[r2SCAN+rVV10] RbV2Te2 (rubidium vanadium telluride) (P4/mmm): net magnetic moment = 0.00 μB/formula unit
[DFT (r2SCAN)] Gd-Pt-Pb compound GdPt4Pb (F-43m): net moment m per formula unit = 0.00 μ_B
[DFT (r2SCAN)] Ta3V2CrC (tantalum vanadium chromium carbide) (Fd-3m) (remark: the magnetic order is undecided): magnetic moment = 0.71 μB per formula unit
[DFT (r2SCAN)] Na5LiAl2F12 (sodium lithium aluminum fluoride) (R3): M_tot = 0.00 μB per formula unit
[r2SCAN+rVV10] La7Te8 (lanthanum telluride) (Fm-3m): magnetic moment = 0.00 μB/formula unit
[DFT-PBEsol] PbFeO2 (lead iron oxide) (P4/mmm) (remark: another spin order may be lower): total magnetic moment = 3.84 μB/formula unit
[DFT (LDA)] CoNiInSb (cobalt nickel indium antimonide) (Pmma): magnetic moment = 0.23 μB per formula unit
[r2SCAN+rVV10] RbCu2I3 (rubidium copper iodide) (Cmcm): magnetic moment = 0.00 μB per formula unit
[r2SCAN+rVV10] iron oxychloride (FeOCl) (Pmmn): total spin moment per formula unit = 0.00 μB
[DFT (r2SCAN)] KSrRh4As4 (Cmmm): net moment = 0.00 μB/formula unit
[r2SCAN+rVV10] Mn2CrCl7 (manganese chromium chloride) (R-3m): magnetic moment = 8.0 μB per formula unit
[r2SCAN+rVV10] GaAl2P3 (gallium aluminum phosphide) (R3m): total spin moment = 0.00 μB per formula unit